First-principles data

Q: What does r2SCAN give for UNiGa5 (space group P4/mmm)?
A: The maximum spin moment within an atomic sphere is 2.15 μ_B.

Q: What does r2SCAN give for BaFeN2 (space group Cmce)?
A: The maximum spin moment within an atomic sphere is 2.51 μ_B, the mean spin splitting ⟨ΔEs⟩ of the filled bands (topmost 1 eV) is 0.012 eV, the average spin splitting within 1 eV above the conduction band minimum is 0.024 eV and the min E(other magnetic orders) − min E(altermagnetic orders) is -1.7 meV per magnetic atom.

Task: estimate the r2SCAN+rVV10 result for C2H8Cl2MnN4O2 (space group Iba2).
Answer: maximum spin moment within an atomic sphere 4.13 μ_B, mean spin splitting ⟨ΔEs⟩ of the filled bands (topmost 1 eV) 0.013 eV, average spin splitting within 1 eV above the conduction band minimum 0.007 eV and min E(other magnetic orders) − min E(altermagnetic orders) -0.1 meV per magnetic atom

Task: estimate the r2SCAN+rVV10 result for MnBaS2 (space group Pnma).
Answer: maximum spin moment within an atomic sphere 3.98 μ_B and min E(other magnetic orders) − min E(altermagnetic orders) -65 meV per magnetic atom